Calculated properties

r²SCAN gives Cu1 Ga2 Si2 in P-4m2, No. 115 a volume of the conventional unit cell (5 atoms) of 91.15 Å³.
r²SCAN+rVV10 predicts that K1 O3 Ta1 in R-3, No. 148 has a unit cell volume (hexagonal axes, 30 atoms) of 449.4 Å³ and a volume per atom of 14.98 Å³.
GGA-PBEsol gives Fe2 Mn1 Ni2 Pt3 in Cmmm, No. 65 a unit cell volume of 205.3 Å³ and a number of atoms in the cell of 16.
GGA-PBEsol predicts that Al1 In3 P3 Sb1 in Pmm2, No. 25 has a volume of the conventional unit cell of 209.1 Å³ and a number of formula units Z of 1.
GGA-PBEsol predicts that Cl1 F1 K2 in R-3m, No. 166 has a cell volume V (hexagonal axes) of 288.4 Å³ and a number of atoms in the cell of 12.
GAM predicts that CdS in P42/mnm has a conventional cell volume (Z = 4) of 226.1 Å³.
PBE+U gives C7 Gd3 Re1 in Cmcm, No. 63 a cell volume V of 569.8 Å³ and a number of formula units Z of 4.
GGA-PBEsol predicts that C1 O4 Si1 in Cmmm, No. 65 has a unit cell volume of 90.36 Å³, a number of atoms in the cell of 12 and a volume per atom of 7.530 Å³.
GGA-PBEsol gives Cd5 S4 Te1 in R3m, No. 160 a volume of the conventional unit cell (hexagonal axes) of 792.4 Å³ and a number of formula units Z of 3.
HSE predicts that YZnPtGe2 in F222 has a conventional cell volume of 359.9 Å³ and a number of formula units Z of 4.
PET-OMat-S (machine-learned potential) gives ordered Hf<sub>0.5</sub>Ti<sub>0.5</sub>N in P-3m1, No. 164 a unit cell volume (4 atoms) of 44.60 Å³ and a volume per atom of 11.15 Å³.
PET-OMAD-S (machine-learned potential) gives α-rhombohedral B a unit cell volume (hexagonal axes) of 258.0 Å³, a number of atoms in the cell of 36 and a volume per atom of 7.166 Å³.
r²SCAN+D3(BJ) predicts that Hf3SSe5 in Cm has a conventional cell volume (Z = 2) of 446.3 Å³ and a volume per atom of 24.80 Å³.
r²SCAN gives Ba1 C2 Mg1 O6 in R-3, No. 148 a cell volume V (hexagonal axes, 30 atoms) of 365.4 Å³.
GGA-PBE gives Bi5 Ni6 Sb1 in R32, No. 155 a unit-cell volume (hexagonal axes) of 708.0 Å³ and a number of atoms in the cell of 36.
optB88-vdW gives rock salt NaCl a cell volume V (Z = 4) of 175.0 Å³.
r²SCAN predicts that Bi2O2Te in I4/mmm has a unit cell volume of 203.5 Å³ and a number of atoms in the cell of 10.
PBEsol+D3(BJ) gives Ag1 S2 Sb1 in P4mm, No. 99 a unit cell volume of 80.63 Å³ and a number of atoms in the cell of 4.
MACE-MPA-0 (machine-learned potential) gives Ni2GeSi in Pmc21 a volume of the unit cell (8 atoms) of 102.9 Å³.
GGA-PBEsol predicts that Cs2 Pd1 Se1 Te1 in Pmc2<sub>1</sub>, No. 26 has a unit-cell volume of 338.9 Å³ and a number of atoms in the cell of 10.
r²SCAN+rVV10 gives Cs2 F6 Na1 Tl1 in Fm-3m, No. 225 a unit cell volume of 706.8 Å³ and a number of formula units Z of 4.
GGA-PBE predicts that Co1 Cu3 in P-6m2, No. 187 has a unit-cell volume (Z = 1) of 46.52 Å³.
r²SCAN predicts that Sr15Pd5O24 in R32 has a conventional cell volume (hexagonal axes) of 1921 Å³ and a number of atoms in the cell of 132.
PET-MAD-S 1.6 (machine-learned potential) gives Hf1 N3 P1 in Amm2, No. 38 a unit cell volume (Z = 2) of 142.5 Å³.